r²SCAN run on MgPd4PtAs (#123) finished: ΔE_f = -0.5 eV atom⁻¹
r²SCAN+rVV10 run on SnS (tin monosulfide) (#129) finished: ΔE_f = -0.5 eV atom⁻¹ [measured: SnS (Pnma): formation enthalpy -100 kJ/mol (298 K)]
RPA@r²SCAN run on Hf2TaC2N (#44) finished: ΔE_f = -1.2 eV atom⁻¹
r²SCAN+rVV10 run on In5Al2GaN8 (#8) finished: ΔE_f = -0.5 eV atom⁻¹
r²SCAN+rVV10 run on CsHS3 (#4) finished: ΔE_f = -0.6 eV atom⁻¹
r²SCAN run on Ni5GeSb (P4/mmm) finished: ΔE_f = -0.1 eV atom⁻¹
MACE-MPA-0 (machine-learned potential) run on IrCu2Al (F-43m) finished: ΔE_f = -0.3 eV atom⁻¹
r²SCAN+rVV10 run on Tl2SeS4 (#12) finished: ΔE_f = -0.2 eV atom⁻¹
HSE run on Ru4PtNi (#8), Cm chemical order, 50% hetero-pairs (remark: doubtful: it includes the strain energy of another functional's geometry) finished: ΔE_f = 0.2 eV atom⁻¹
r²SCAN run on Sr4Rh3C5 (#12) finished: ΔE_f = -0.3 eV atom⁻¹
r²SCAN run on B2CSe (#122) finished: ΔE_f = 0.0 eV atom⁻¹
r²SCAN run on AgVCl6 (#148) finished: ΔE_f = -1.1 eV atom⁻¹